Computed values

r2SCAN+D4 predicts that 1T-HfSe2 [P-3m1] has a barrier to sliding of 1.80 meV/Å² and a barrier to sliding, at the harder gap if there are two of 1.80 meV/Å².
r2SCAN+rVV10 predicts that Al2 Mg1 Se4 [R-3m, no. 166] has a barrier to sliding of 1.36 meV/Å² and a barrier to sliding, at the harder gap if there are two of 1.36 meV/Å².